Calculated properties

We ran r2SCAN+rVV10 on AlZr2Sb3 (space group P-4m2) and found that its unit cell volume (6 atoms) is 134.8 Å³ and its volume per atom is 22.47 Å³. When Cd3BeTe4 (space group P-4m2) is calculated with r2SCAN, the unit cell volume is 254.4 Å³ and the number of atoms in the cell is 8. When GaFe2B2 (space group Cmmm) is calculated with PBE, the unit cell volume (Z = 2) is 94.06 Å³. When Mg3Zn2O5 (space group C2/m) is calculated with rigid-ion Morse (force field), the unit cell volume is 186.7 Å³ and the number of formula units Z is 2. When hexagonal LaBr3 (space group P63/m) is calculated with r2SCAN, the unit cell volume is 255.1 Å³ and the number of atoms in the cell is 8. We ran r2SCAN on CoVSi (space group P63/mmc) and found that its unit cell volume is 69.37 Å³ and its number of formula units Z is 2. When BiLuO4 (space group I41/amd) is calculated with PBEsol+U, the unit cell volume (24 atoms) is 361.9 Å³. We ran PBE on CoAu2InSn (space group P3m1) and found that its unit cell volume is 104.8 Å³ and its number of formula units Z is 1. We ran r2SCAN on Au2Cu3Ge (space group Cmmm) and found that its unit cell volume is 344.4 Å³, its number of atoms in the cell is 24 and its volume per atom is 14.35 Å³. We ran r2SCAN on ScAl3O6 (space group R3) and found that its unit cell volume (hexagonal axes, Z = 3) is 276.3 Å³ and its volume per atom is 9.210 Å³. We ran PBEsol on SnSi3O8 (space group P2) and found that its unit cell volume is 104.6 Å³ and its number of atoms in the cell is 12. When FeCuO2 (space group I41cd) is calculated with r2SCAN+U, the unit cell volume (Z = 24) is 1447 Å³. When SrLi2B13 (space group Cmmm) is calculated with r2SCAN, the unit cell volume is 601.0 Å³ and the number of atoms in the cell is 64. When Cu2WTi (space group Pmm2) is calculated with PBE, the unit cell volume (Z = 1) is 57.17 Å³. We ran r2SCAN on Mn2MgNa2P2F2 (space group I4/mmm) and found that its unit cell volume (18 atoms) is 267.3 Å³ and its volume per atom is 14.85 Å³. We ran r2SCAN on Cd2Pt3Ge (space group R-3m) and found that its unit cell volume (hexagonal axes) is 309.1 Å³ and its number of formula units Z is 3. We ran r2SCAN+rVV10 on Li2SbBr4 (space group I4/mmm) and found that its unit cell volume is 369.2 Å³ and its number of formula units Z is 2. When C12H10P2Te2 (space group P1) is calculated with HSE06+D3, the unit cell volume is 363.9 Å³ and the number of formula units Z is 1. When Mo2NbTa (space group C2/m) is calculated with PBEsol, the unit cell volume is 130.6 Å³, the number of formula units Z is 2 and the volume per atom is 16.33 Å³. We ran r2SCAN on Ni2Y4C5 (space group Pmm2) and found that its unit cell volume (Z = 1) is 156.1 Å³. When AgB2O4 (space group I-42d) is calculated with r2SCAN, the unit cell volume is 826.6 Å³ and the number of atoms in the cell is 84. We ran r2SCAN on pyrochlore Mn2Tl2O7 and found that its unit cell volume (Z = 8) is 973.3 Å³. When Sc2Sr3Si3O12 (space group Ia-3d) is calculated with r2SCAN, the unit cell volume (160 atoms) is 1976 Å³. We ran LAK on PtRu (space group P4/mmm) and found that its unit cell volume (2 atoms) is 29.93 Å³.